First-principles data

Within DFT-HSE06, Nb4ZnSnC2 (space group P-6m2) is found to have a unit cell volume of 120.7 Å³, a number of atoms in the cell of 8 and a volume per atom of 15.09 Å³. Within DFT-r2SCAN, Ti2PdHg (space group P4/nmm) is found to have a unit cell volume of 138.5 Å³, a number of atoms in the cell of 8 and a volume per atom of 17.31 Å³. LiHS (space group Pmc21) was studied in DFT (LDA), where its unit cell volume equals 173.7 Å³, its number of formula units Z equals 4 and its volume per atom equals 14.48 Å³. Within DFT (LDA), Cs2SrPbCl6 (space group Fm-3m) is found to have a unit cell volume of 1346 Å³ and a number of formula units Z of 4. alpha-quartz GeO2 (space group P3121) was studied in r2SCAN+U+rVV10, where its unit cell volume (9 atoms) equals 118.6 Å³. ThGeTe (space group I4/mmm) was studied in DFT-PBEsol, where its unit cell volume equals 315.0 Å³, its number of atoms in the cell equals 12 and its volume per atom equals 26.25 Å³. Within DFT-HSE06, SrCaNI (space group R-3m) is found to have a unit cell volume (hexagonal axes, Z = 6) of 594.8 Å³. Within r2SCAN-L, Cs2MgZnAg2S4 (space group C222) is found to have a unit cell volume (20 atoms) of 537.3 Å³. SrAg (space group Pm-3m) was studied in DFT-HSE06, where its unit cell volume (Z = 1) equals 61.78 Å³ and its volume per atom equals 30.89 Å³. Within r2SCAN+rVV10, La6GeSb2Se3 (space group C2/m) is found to have a unit cell volume of 741.4 Å³ and a number of formula units Z of 2. Within r2SCAN+U, LiUO3 (space group R3c) is found to have a unit cell volume (hexagonal axes, Z = 6) of 384.3 Å³ and a volume per atom of 12.81 Å³. Within HSE06+D3(BJ), Hf2TiTe6 (space group P-3m1) is found to have a unit cell volume of 241.0 Å³, a number of atoms in the cell of 9 and a volume per atom of 26.78 Å³.